{"compound": "magnesium niobium sulfide MgNb₃S₆", "space_group": "P6₃22, hexagonal", "method": "r2SCAN", "superconducting gap [meV]": 0.13, "gap spread [%]": 51, "London penetration depth [nm]": 98, "coherence length [nm]": 390, "Sommerfeld coefficient with phonon enhancement [mJ/(K² mol of formula units)]": 11, "states of both spins at Fermi level [per eV per atom]": 0.34}
{"compound": "tetragonal zircon BiVO₄", "space_group": "I4₁/amd, tetragonal", "system": "Fe_V defect", "method": "r2SCAN with HSE06 band edges", "remark": "further charges may be stable", "emission width at 300 K (electron capture at charge +1) [eV]": 0.61}